Calculated properties

According to r2SCAN, titanium telluride (Ti2Te) in C2/m has a net magnetic moment μ of 0.00 μB/atom.